Crystal, Space group, System, measured, Functional, Result
Ti4RhCd, P4/mmm, -, -, DFT (r2SCAN), ρ 6.72 g/cm3; energy above the lowest-energy combination of other phases 22 meV per atom; cohesive energy (E_coh) 4.56 eV/atom; total DOS at the Fermi energy 0.67 per eV per atom
Ca₂MnSbO₆, P2₁/c, -, -, DFT-PBE, ρ 4.90 g/cm3; energy above the lowest-energy combination of other phases 38 meV per atom; cohesive energy (E_coh) 5.08 eV/atom; total DOS at the Fermi energy 0.16 per eV per atom
Li2WO4, Fd-3m, -, -, DFT (r2SCAN), ρ 5.78 g/cm3; energy above the lowest-energy combination of other phases 19 meV per atom; cohesive energy (E_coh) 5.62 eV/atom
Pd₅ZnSe, P4/mmm, -, -, DFT (r2SCAN), ρ 10.26 g/cm3; energy above the lowest-energy combination of other phases -15 meV per atom; cohesive energy (E_coh) 3.84 eV/atom; total DOS at the Fermi energy 0.26 per eV per atom
Ca₃ScO₃N, P4/mmm, -, -, DFT (r2SCAN), ρ 3.60 g/cm3; energy above the lowest-energy combination of other phases 86 meV per atom; cohesive energy (E_coh) 5.82 eV/atom
Rb₂TeSe₂, Cmc2₁, -, -, r2SCAN+rVV10, ρ 4.40 g/cm3; energy above the lowest-energy combination of other phases -57 meV per atom; cohesive energy (E_coh) 2.91 eV/atom
Sr₂CrVO₆, P6₃mc, -, -, r2SCAN+U, ρ 5.17 g/cm3; energy above the lowest-energy combination of other phases 95 meV per atom
W₃Re, P4₂/mmc, -, -, DFT-PBEsol, ρ 19.61 g/cm3; average distance from each atom to its closest neighbor 2.571 Å; unit cell dimension a 4.983 Å; c lattice constant 5.032 Å; average distance from the Re site to its 14 nearest neighbors 2.904 Å
ZrTi₂S₆, R-3, -, -, r2SCAN+rVV10, ρ 3.42 g/cm3; energy above the lowest-energy combination of other phases 17 meV per atom; cohesive energy (E_coh) 5.40 eV/atom
HfCo₆Be₆, C2/m, -, -, DFT (r2SCAN), ρ 7.40 g/cm3; energy above the lowest-energy combination of other phases 39 meV per atom; cohesive energy (E_coh) 4.60 eV/atom; total DOS at the Fermi energy 0.63 per eV per atom
RbNaHgCl₄, Ama2, -, -, r2SCAN+rVV10, ρ 3.66 g/cm3; cohesive energy (E_coh) 2.74 eV/atom
tetragonal Ruddlesden-Popper Sr₃Hf₂O₇, I4/mmm, -, -, DFT-PBE, ρ 6.73 g/cm3; energy above the lowest-energy combination of other phases 26 meV per atom; cohesive energy (E_coh) 6.50 eV/atom
NiGa, P6/mmm, -, -, DFT (r2SCAN), ρ 7.69 g/cm3; energy above the lowest-energy combination of other phases -2 meV per atom; cohesive energy (E_coh) 4.15 eV/atom; total DOS at the Fermi energy 0.36 per eV per atom
Ce₄B₂N₅, C2/m, -, Ce4B2N5 (monoclinic): density = 7.03 g/cm³ (calculated from X-ray cell), DFT-PBE, ρ 7.29 g/cm3; energy above the lowest-energy combination of other phases 4 meV per atom; cohesive energy (E_coh) 6.50 eV/atom; total DOS at the Fermi energy 1.00 per eV per atom
CuFeS2, I-42d, -, "density = 4.2 g/cm³ (chalcopyrite, approximate)", r2SCAN+rVV10, ρ 4.29 g/cm3; cohesive energy (E_coh) 4.33 eV/atom
Ra₄Bi₃O₁₀, I4/mmm, -, -, DFT (r2SCAN), ρ 9.16 g/cm3; energy above the lowest-energy combination of other phases 2 meV per atom; cohesive energy (E_coh) 4.44 eV/atom; total DOS at the Fermi energy 0.15 per eV per atom
AgLaO2, P63/mmc, -, -, DFT (r2SCAN), ρ 5.95 g/cm3; cohesive energy (E_coh) 5.49 eV/atom
BaCrO₄, P2₁/m, spin-unpolarized, BaCrO4 (Pnma): density = 4.498 g/cm³ (293 K), DFT-PBE, ρ 4.36 g/cm3; cohesive energy (E_coh) 5.50 eV/atom
K₂NiOsO₆, Fm-3m, -, -, r2SCAN+rVV10, ρ 5.98 g/cm3; energy above the lowest-energy combination of other phases 15 meV per atom; cohesive energy (E_coh) 4.69 eV/atom
Lu₂O₂S, P-3m1, -, density = 9.02 g/cm³ (hexagonal), DFT (r2SCAN), ρ 8.87 g/cm3; energy above the lowest-energy combination of other phases -96 meV per atom; cohesive energy (E_coh) 6.87 eV/atom
SrAu₃Ge, P4mm, -, -, DFT-PBE, ρ 10.91 g/cm3; energy above the lowest-energy combination of other phases 19 meV per atom; cohesive energy (E_coh) 3.40 eV/atom; total DOS at the Fermi energy 0.44 per eV per atom
NbO2F, Imma, -, NbO2F (Pm-3m): density = 4 g/cm³, DFT (r2SCAN), ρ 4.12 g/cm3; cohesive energy (E_coh) 6.20 eV/atom
Sr₃Pt, Cmcm, -, -, DFT (r2SCAN), ρ 4.97 g/cm3; energy above the lowest-energy combination of other phases 30 meV per atom; cohesive energy (E_coh) 3.31 eV/atom; total DOS at the Fermi energy 0.44 per eV per atom
ordered Hg₀.₅Cd₀.₅O, C2/m, -, -, DFT (r2SCAN), ρ 8.88 g/cm3; energy above the lowest-energy combination of other phases -23 meV per atom; cohesive energy (E_coh) 2.66 eV/atom
SrAgAs, P6₃/mmc, -, -, r2SCAN+rVV10, ρ 6.12 g/cm3; cohesive energy (E_coh) 3.65 eV/atom
Ruddlesden-Popper Ba2ZrO4, I4/mmm, -, -, DFT (r2SCAN), ρ 6.02 g/cm3; energy above the lowest-energy combination of other phases -9 meV per atom; cohesive energy (E_coh) 6.40 eV/atom
OsIrB₂, P-6m2, -, -, DFT (r2SCAN), ρ 15.97 g/cm3; energy above the lowest-energy combination of other phases 39 meV per atom; cohesive energy (E_coh) 7.13 eV/atom; total DOS at the Fermi energy 0.32 per eV per atom
KHSO₄, P1, -, "KHSO4 (orthorhombic, Pbca): density = 2322 kg/m³ (298 K)", DFT (r2SCAN), ρ 2.36 g/cm3; cohesive energy (E_coh) 4.15 eV/atom
NbWC2, P-6m2, -, -, DFT-PBEsol, ρ 11.59 g/cm3; average distance from each atom to its closest neighbor 2.199 Å; unit cell dimension a 2.954 Å; c lattice constant 11.40 Å; average distance from the Nb site to its 6 nearest neighbors 2.254 Å
NaAg₃Se₂, P-3m1, -, -, DFT (r2SCAN), ρ 5.07 g/cm3; cohesive energy (E_coh) 2.81 eV/atom
Na₂Fe₅F₁₂, P-1, -, -, r2SCAN+U, ρ 3.64 g/cm3; energy above the lowest-energy combination of other phases 59 meV per atom
CsLa₂Te₃, R3m, -, -, BEEF-vdW, ρ 5.32 g/cm3; total DOS at the Fermi energy 0.48 per eV per atom